DFT results

Crystal & Symmetry & Method & Hyperbolic bandwidth [eV] & Average interband ε₂ between 800 and 2500 nm \\
\hline
Mg2Ag3Zn3 & Pmmm & r2SCAN & 0.00 & 25 \\
Ag2 Au1 Sb1 & I4/mmm, tetragonal & r2SCAN & 0.00 & 40 \\